Formula	Space group	System	Functional	Remark	Donor energy level below the bottom of the conduction band [eV]	Acceptor level above the VBM [eV]	Ionization energy of the deepest defect level, measured from the nearer band edge [eV]	Formation energy of H_i⁺ at the VBM [eV]
monoclinic GaIn2Te3	No. 12	interstitial hydrogen	r2SCAN+rVV10, against HSE06's band edges	relaxed again to a volume 8% smaller than its try's	0.65	0.94	0.65	0.63